* InGeTaO$_6$ (P4$_2$nm, #102), temperature: 300, mass of: Ge, mass: 118.7: Boltzmann equation in r2SCAN, with Ge's mass set to 118.7 relative coherence contribution to the lattice thermal conductivity at 300 K (BTE, r2SCAN, one element's mass changed) 3.96 %, four-phonon scattering fraction for heat-carrying modes at 300 K from the Boltzmann transport equation with r2SCAN and an altered atomic mass for one element 3.5 %, κ-weighted median phonon MFP at 300 K with mass substitution on one element (Boltzmann transport, r2SCAN meta-GGA) 53.6 nm, r2SCAN phonon thermal conductivity in the a direction at 300 K from Boltzmann transport theory with one element's mass artificially altered 14.47 W m-1 K-1, b-direction κ$_{ph}$ at 300 K from the Peierls–Boltzmann equation at the r²SCAN level, with one element assigned a different atomic mass 14.47 W m-1 K-1, lattice thermal conductivity along the c axis at 300 K (BTE, r2SCAN, one element's mass modified) 14.34 W m-1 K-1
* zirconium tin telluride (ZrSnTe$_4$) (Cmc2$_1$, #36), temperature: 300, mass of: Zr, mass: 178.5: Boltzmann equation in r2SCAN+rVV10, with Zr's mass set to 178.5 (remark: relaxed again to a volume 10% larger than its try's) relative coherence contribution to the lattice thermal conductivity at 300 K (BTE, r2SCAN, one element's mass changed) 1.76 %, four-phonon scattering fraction for heat-carrying modes at 300 K from the Boltzmann transport equation with r2SCAN and an altered atomic mass for one element 4.9 %, κ-weighted median phonon MFP at 300 K with mass substitution on one element (Boltzmann transport, r2SCAN meta-GGA) 41.0 nm, r2SCAN phonon thermal conductivity in the a direction at 300 K from Boltzmann transport theory with one element's mass artificially altered 5.29 W m-1 K-1, b-direction κ$_{ph}$ at 300 K from the Peierls–Boltzmann equation at the r²SCAN level, with one element assigned a different atomic mass 0.79 W m-1 K-1, lattice thermal conductivity along the c axis at 300 K (BTE, r2SCAN, one element's mass modified) 1.83 W m-1 K-1